DFT results

When HfNi$_7$ (space group P$\bar{6}$m2, hexagonal) is calculated with MACE-MPA-0 (machine-learned potential), the unit cell volume (Z = 1) is 95.42 Å³. When Ti$_3$Mo$_5$ (space group Cmmm, orthorhombic) is calculated with EAM (force field), the unit cell volume is 259.1 Å³ and the number of atoms in the cell is 16. We ran r2SCAN on shirokshinite (KNaMg$_2$Si$_4$O$_{10}$F$_2$) and found that its unit cell volume (40 atoms) is 482.4 Å³. When Br$_2$ICl (space group C2/m, monoclinic) is calculated with LDA, the unit cell volume is 465.4 Å³, the number of formula units Z is 4 and the volume per atom is 29.09 Å³. When antifluorite dimagnesium plumbide is calculated with RPBE, the unit cell volume is 342.8 Å³, the number of atoms in the cell is 12 and the volume per atom is 28.57 Å³. When rhombohedral elemental bismuth is calculated with r2SCAN, the unit cell volume (hexagonal axes) is 220.8 Å³ and the number of atoms in the cell is 6. When Pb$_2$SSe (space group P2$_1$/m, monoclinic) is calculated with PBE, the unit cell volume is 456.7 Å³ and the number of formula units Z is 4. We ran r2SCAN on magnesium indium selenide (space group I$\bar{4}$, tetragonal) and found that its unit cell volume (Z = 2) is 404.0 Å³ and its volume per atom is 28.86 Å³. When LaRhBi$_2$ (space group P4/nmm, tetragonal) is calculated with r2SCAN+rVV10, the unit cell volume is 212.0 Å³ and the number of atoms in the cell is 8. When SnPbSi$_2$O$_8$ (space group Imm2, orthorhombic) is calculated with MACE-MPA-0+D3(BJ) (machine-learned potential), the unit cell volume (Z = 2) is 255.0 Å³. We ran r2SCAN+U on La16Ni7VO24F16 (space group P-1) and found that its unit cell volume is 864.6 Å³, its number of atoms in the cell is 64 and its volume per atom is 13.51 Å³. We ran EAM (force field) on Co$_2$NiPt$_3$Cu$_6$ (space group C2/m, monoclinic) and found that its unit cell volume is 291.5 Å³ and its number of formula units Z is 2. We ran r2SCAN on U$_3$Ir$_3$In$_3$H$_2$ (space group P$\bar{6}$2m, hexagonal) and found that its unit cell volume (11 atoms) is 198.7 Å³. When CsKNb$_2$O$_6$ (space group Amm2, orthorhombic) is calculated with r2SCAN, the unit cell volume (20 atoms) is 284.8 Å³. When fluorite cadmium difluoride is calculated with HISS+SOC, the unit cell volume is 156.3 Å³ and the number of formula units Z is 4. We ran r2SCAN+rVV10 on NaTlIn$_2$Se$_4$ (space group I422, tetragonal) and found that its unit cell volume (16 atoms) is 424.2 Å³. When BeCdPb2Bi4 (space group I-4) is calculated with SG4, the unit cell volume (16 atoms) is 557.7 Å³ and the volume per atom is 34.85 Å³. We ran SOGGA11 on Mn$_4$Pt$_2$CuAg (space group C222, orthorhombic) (remark: not the ground state) and found that its unit cell volume (16 atoms) is 244.6 Å³. When elemental ruthenium (space group Fm$\bar{3}$m, cubic) is calculated with LDA, the unit cell volume (4 atoms) is 52.54 Å³ and the volume per atom is 13.13 Å³. When CrRh$_6$Zn$_5$ (space group Cmmm, orthorhombic) is calculated with r2SCAN, the unit cell volume (Z = 2) is 319.7 Å³ and the volume per atom is 13.32 Å³. When RuVO$_4$ (space group Cmmm, orthorhombic) is calculated with PET-OMAD-S (machine-learned potential), the unit cell volume is 118.7 Å³, the number of formula units Z is 2 and the volume per atom is 9.894 Å³. When CoAs$_6$Te$_2$ (space group P$\bar{6}$2m, hexagonal) is calculated with PBEsol, the unit cell volume (Z = 1) is 191.7 Å³. We ran r2SCAN on BaLaF$_5$ (space group P2$_1$/c, monoclinic) and found that its unit cell volume (28 atoms) is 435.7 Å³. When LaZnAl (space group C2/m, monoclinic) is calculated with r2SCAN, the unit cell volume (Z = 4) is 277.0 Å³ and the volume per atom is 23.08 Å³.